{"compound": "In2O5Zn2", "space_group": "R3m", "measured": "In2O5Zn2 (phase not stated): refractive index = 2.4 (film, approximate value)", "method": "r2SCAN meta-GGA", "ordinary index of refraction n_o (E ⊥ c)": 2.117, "refractive index for light polarized along the c axis": 2.088}
{"compound": "CdZn4Se5", "space_group": "R3m", "method": "r2SCAN meta-GGA", "ordinary index of refraction n_o (E ⊥ c)": 2.541, "refractive index for light polarized along the c axis": 2.558}
{"compound": "CdMg3O4", "space_group": "Pmn2_1", "method": "r2SCAN meta-GGA", "refractive index for polarisation parallel to the a-axis": 1.801, "refractive index for light polarized along the b axis": 1.796, "refractive index for light polarized along the c axis": 1.833}
{"compound": "AuBiSSe", "space_group": "R3m", "method": "r2SCAN and r2SCAN+rVV10", "ordinary index of refraction n_o (E ⊥ c)": 3.051, "refractive index for light polarized along the c axis": 3.150}